With r2SCAN+rVV10 with dielectric-dependent hybrid r2SCAN band edges, we obtain for the chalcopyrite AgGaTe2(110)/tetragonal CdZnTe2(112) [zincblende (110)] heterointerface, lattice match 2 (remark: not checked against measurements) a band offset VBM(film) − VBM(substrate) of 0.30 eV and a band offset CBM(film) − CBM(substrate) of -0.35 eV. With r2SCAN+rVV10, we obtain for BiPd2Sr2 (space group #15) an optical absorption per unit volume of a small spherical particle in water between 400 and 700 nm of 21 μm²/μm³ and an optical absorption per unit volume of a small spherical particle in water between 700 and 1350 nm of 6.5 μm²/μm³. With r²SCAN, we obtain for Au2Ca3Sr4 (space group #12) an elastic tensor component C44 of 5.9 GPa, an elastic tensor component C55 of 8.5 GPa, an elastic tensor component C66 of 14.8 GPa, an elastic tensor component C15 of 0.5 GPa, an elastic tensor component C25 of 1.4 GPa and an elastic tensor component C35 of -0.6 GPa. Calculations on Fe7V6 (space group #166) with r²SCAN yield a formation energy per atom of 0.01 eV per atom.